First-principles data

According to Boltzmann equation in r2SCAN, tetragonal InLiP2Zn in P-4m2 (temperature: 300) has a mean phonon thermal conductivity at 300 K calculated with the r2SCAN functional of 15.3 W/m·K, a minimum principal component of κ_ph(300 K) from the BTE at the r²SCAN level of 14.12 W/m·K, a lattice thermal conductivity anisotropy ratio κ_max/κ_min at 300 K (BTE, r2SCAN) of 1.13, an average frequency-normalised phonon linewidth at 300 K (Boltzmann transport, r2SCAN) of 1.75 % and a coherence fraction κ_C/(κ_P + κ_C) at 300 K from r2SCAN BTE calculations of 0.59 %.